DFT results

compound; space group; case; theory; result; lab value
PtSnO4; I41md; -; r²SCAN, harmonic; "ratio of upper to lower edge energy of the lowest-energy phonon gap with the r2SCAN meta-GGA (taken as 1 if gapless) 1.65; zero-point energy (r2SCAN) 74.2 meV/atom; harmonic vibrational entropy at 298 K from r2SCAN 107.4 J/(mol K)"; -
YNb3O6; P-62m; -; r²SCAN, harmonic; "ratio of upper to lower edge energy of the lowest-energy phonon gap with the r2SCAN meta-GGA (taken as 1 if gapless) 1.13; zero-point energy (r2SCAN) 72.5 meV/atom; harmonic vibrational entropy at 298 K from r2SCAN 155 J/(mol K)"; -
Ti3Ga2N; #213; -; r²SCAN, harmonic; "ratio of upper to lower edge energy of the lowest-energy phonon gap with the r2SCAN meta-GGA (taken as 1 if gapless) 1.4; zero-point energy (r2SCAN) 49.1 meV/atom; harmonic vibrational entropy at 298 K from r2SCAN 140.4 J/(mol K)"; -
Be7PbSn8As16; #82; -; r²SCAN, harmonic; "ratio of upper to lower edge energy of the lowest-energy phonon gap with the r2SCAN meta-GGA (taken as 1 if gapless) 1.81; zero-point energy (r2SCAN) 39.5 meV/atom; harmonic vibrational entropy at 298 K from r2SCAN 1024 J/(mol K)"; -
Mg5VO6; #12; element: V; harmonic phonons (r²SCAN, with PBEsol+U's Born charges); "ratio of upper to lower edge energy of the lowest-energy phonon gap with the r2SCAN meta-GGA (taken as 1 if gapless) 1; zero-point energy (r2SCAN) 72.6 meV/atom; harmonic vibrational entropy at 298 K from r2SCAN 168 J/(mol K); constant-volume heat capacity at 298 K (r2SCAN, harmonic approximation) 223 J/(mol K); r2SCAN V-projected mean phonon frequency ⟨ω⟩ 286 1/cm; r²SCAN average force constant of vanadium 279 N/m"; -
KSr2Ta3O9; #164; -; r²SCAN, harmonic; "ratio of upper to lower edge energy of the lowest-energy phonon gap with the r2SCAN meta-GGA (taken as 1 if gapless) 1.26; zero-point energy (r2SCAN) 58.4 meV/atom; harmonic vibrational entropy at 298 K from r2SCAN 342 J/(mol K)"; -
Zn3TeO6; R3; -; r²SCAN, harmonic; "ratio of upper to lower edge energy of the lowest-energy phonon gap with the r2SCAN meta-GGA (taken as 1 if gapless) 1.06; zero-point energy (r2SCAN) 64.8 meV/atom; harmonic vibrational entropy at 298 K from r2SCAN 202 J/(mol K)"; -
SrRhSb; #62; -; r²SCAN+rVV10, harmonic; "ratio of upper to lower edge energy of the lowest-energy phonon gap with the r2SCAN meta-GGA (taken as 1 if gapless) 1; zero-point energy (r2SCAN) 22.2 meV/atom; harmonic vibrational entropy at 298 K from r2SCAN 121.8 J/(mol K)"; -
FeCo2Pd3; #123; -; r²SCAN, harmonic; "ratio of upper to lower edge energy of the lowest-energy phonon gap with the r2SCAN meta-GGA (taken as 1 if gapless) 1; zero-point energy (r2SCAN) 32.5 meV/atom; harmonic vibrational entropy at 298 K from r2SCAN 189.6 J/(mol K)"; -
Sc5Ge4; #62; -; r²SCAN, harmonic; "ratio of upper to lower edge energy of the lowest-energy phonon gap with the r2SCAN meta-GGA (taken as 1 if gapless) 1; zero-point energy (r2SCAN) 32.8 meV/atom; harmonic vibrational entropy at 298 K from r2SCAN 281.7 J/(mol K)"; -
Na2GeO3 (sodium metagermanate); #36; -; r²SCAN, harmonic; "ratio of upper to lower edge energy of the lowest-energy phonon gap with the r2SCAN meta-GGA (taken as 1 if gapless) 1.08; zero-point energy (r2SCAN) 62.8 meV/atom; harmonic vibrational entropy at 298 K from r2SCAN 127.8 J/(mol K)"; -
Pd4Cu3Si; I4/mmm; -; r²SCAN, harmonic; "ratio of upper to lower edge energy of the lowest-energy phonon gap with the r2SCAN meta-GGA (taken as 1 if gapless) 1; zero-point energy (r2SCAN) 30.2 meV/atom; harmonic vibrational entropy at 298 K from r2SCAN 272.0 J/(mol K)"; -
Ca2PdGe3; #191; -; r²SCAN, harmonic; "ratio of upper to lower edge energy of the lowest-energy phonon gap with the r2SCAN meta-GGA (taken as 1 if gapless) 1; zero-point energy (r2SCAN) 27.7 meV/atom; harmonic vibrational entropy at 298 K from r2SCAN 216.6 J/(mol K)"; -
MgZrN2; #156; -; r²SCAN, harmonic; "ratio of upper to lower edge energy of the lowest-energy phonon gap with the r2SCAN meta-GGA (taken as 1 if gapless) 1.14; zero-point energy (r2SCAN) 70.7 meV/atom; harmonic vibrational entropy at 298 K from r2SCAN 66.0 J/(mol K)"; -
YCl (yttrium monochloride); #166; -; r²SCAN+rVV10, harmonic; "ratio of upper to lower edge energy of the lowest-energy phonon gap with the r2SCAN meta-GGA (taken as 1 if gapless) 1.07; zero-point energy (r2SCAN) 28.3 meV/atom; harmonic vibrational entropy at 298 K from r2SCAN 70.6 J/(mol K)"; -
monoclinic lithium metastannate (Li2SnO3); #15; element: Li; r²SCAN, harmonic; "ratio of upper to lower edge energy of the lowest-energy phonon gap with the r2SCAN meta-GGA (taken as 1 if gapless) 1; zero-point energy (r2SCAN) 64.9 meV/atom; harmonic vibrational entropy at 298 K from r2SCAN 111.0 J/(mol K); r2SCAN Li-projected mean phonon frequency ⟨ω⟩ 301 1/cm; r²SCAN average force constant of lithium 43 N/m; r2SCAN rms vibrational amplitude of Li per Cartesian direction at 0 K 0.0993 Å"; -
Na2AlRhO4; #12; -; r²SCAN, harmonic; "ratio of upper to lower edge energy of the lowest-energy phonon gap with the r2SCAN meta-GGA (taken as 1 if gapless) 1; zero-point energy (r2SCAN) 71.0 meV/atom; harmonic vibrational entropy at 298 K from r2SCAN 126.4 J/(mol K)"; -
Cr3S4; #141; -; r²SCAN, harmonic; "ratio of upper to lower edge energy of the lowest-energy phonon gap with the r2SCAN meta-GGA (taken as 1 if gapless) 1; zero-point energy (r2SCAN) 45.3 meV/atom; harmonic vibrational entropy at 298 K from r2SCAN 173.6 J/(mol K)"; -
Na6Ho8O12(O2)3; #14; -; r²SCAN, harmonic; "ratio of upper to lower edge energy of the lowest-energy phonon gap with the r2SCAN meta-GGA (taken as 1 if gapless) 1.34; zero-point energy (r2SCAN) 54.6 meV/atom; harmonic vibrational entropy at 298 K from r2SCAN 752 J/(mol K)"; -
RbPO3 (rubidium polyphosphate); #15; -; r²SCAN, harmonic; "ratio of upper to lower edge energy of the lowest-energy phonon gap with the r2SCAN meta-GGA (taken as 1 if gapless) 1.14; zero-point energy (r2SCAN) 82.1 meV/atom; harmonic vibrational entropy at 298 K from r2SCAN 110.5 J/(mol K)"; -
BaSrMgWO6; #216; -; r²SCAN, harmonic; "ratio of upper to lower edge energy of the lowest-energy phonon gap with the r2SCAN meta-GGA (taken as 1 if gapless) 1.09; zero-point energy (r2SCAN) 60.4 meV/atom; harmonic vibrational entropy at 298 K from r2SCAN 229 J/(mol K)"; -
RbK5Si6B18; #156; -; r²SCAN, harmonic; "ratio of upper to lower edge energy of the lowest-energy phonon gap with the r2SCAN meta-GGA (taken as 1 if gapless) 1.05; zero-point energy (r2SCAN) 91.6 meV/atom; harmonic vibrational entropy at 298 K from r2SCAN 411 J/(mol K)"; -
ordered Ge0.125Si0.875; #215; -; r²SCAN, harmonic; "ratio of upper to lower edge energy of the lowest-energy phonon gap with the r2SCAN meta-GGA (taken as 1 if gapless) 1; zero-point energy (r2SCAN) 59.2 meV/atom; harmonic vibrational entropy at 298 K from r2SCAN 20.2 J/(mol K)"; -
HfTe; #129; -; r²SCAN+rVV10, harmonic; "ratio of upper to lower edge energy of the lowest-energy phonon gap with the r2SCAN meta-GGA (taken as 1 if gapless) 1; zero-point energy (r2SCAN) 21.9 meV/atom; harmonic vibrational entropy at 298 K from r2SCAN 82.0 J/(mol K)"; -
Rb3Tl3Bi2; #63; -; r²SCAN, harmonic; "ratio of upper to lower edge energy of the lowest-energy phonon gap with the r2SCAN meta-GGA (taken as 1 if gapless) 1.26; zero-point energy (r2SCAN) 10.3 meV/atom; harmonic vibrational entropy at 298 K from r2SCAN 492.8 J/(mol K)"; -
Ti2TaS6; #162; at: M; r²SCAN+rVV10, harmonic; "ratio of upper to lower edge energy of the lowest-energy phonon gap with the r2SCAN meta-GGA (taken as 1 if gapless) 1; zero-point energy (r2SCAN) 43.8 meV/atom; harmonic vibrational entropy at 298 K from r2SCAN 238.5 J/(mol K); softest M-point phonon frequency from the r2SCAN meta-GGA (imaginary given as negative) 51 1/cm"; -
AlPO4 (aluminium orthophosphate); #62; -; r²SCAN, harmonic; "ratio of upper to lower edge energy of the lowest-energy phonon gap with the r2SCAN meta-GGA (taken as 1 if gapless) 1.02; zero-point energy (r2SCAN) 102.7 meV/atom; harmonic vibrational entropy at 298 K from r2SCAN 70.8 J/(mol K)"; AlPO4 (phase not stated): standard entropy = 90.8 J/(mol K) (single crystal, 298 K)
Zn3MoN4; Pmn21; -; r²SCAN, harmonic; "ratio of upper to lower edge energy of the lowest-energy phonon gap with the r2SCAN meta-GGA (taken as 1 if gapless) 1.54; zero-point energy (r2SCAN) 68.4 meV/atom; harmonic vibrational entropy at 298 K from r2SCAN 160.0 J/(mol K)"; -
CaNi31; I4/mmm; -; r²SCAN, harmonic; "ratio of upper to lower edge energy of the lowest-energy phonon gap with the r2SCAN meta-GGA (taken as 1 if gapless) 1.07; zero-point energy (r2SCAN) 37.5 meV/atom; harmonic vibrational entropy at 298 K from r2SCAN 893 J/(mol K)"; -
TlGaSe2 (thallium gallium selenide); #140; -; r²SCAN+rVV10, harmonic; "ratio of upper to lower edge energy of the lowest-energy phonon gap with the r2SCAN meta-GGA (taken as 1 if gapless) 1.08; zero-point energy (r2SCAN) 22.5 meV/atom; harmonic vibrational entropy at 298 K from r2SCAN 182.0 J/(mol K)"; -
InVO4 (indium orthovanadate); #88; -; r²SCAN, harmonic; "ratio of upper to lower edge energy of the lowest-energy phonon gap with the r2SCAN meta-GGA (taken as 1 if gapless) 1.3; zero-point energy (r2SCAN) 70.8 meV/atom; harmonic vibrational entropy at 298 K from r2SCAN 115.2 J/(mol K)"; -
rock-salt thorium(IV) carbide (ThC); #225; -; r²SCAN, harmonic; "ratio of upper to lower edge energy of the lowest-energy phonon gap with the r2SCAN meta-GGA (taken as 1 if gapless) 1; zero-point energy (r2SCAN) 37.5 meV/atom; harmonic vibrational entropy at 298 K from r2SCAN 62.8 J/(mol K)"; standard entropy = 58 J/(mol K) (cubic, 298 K)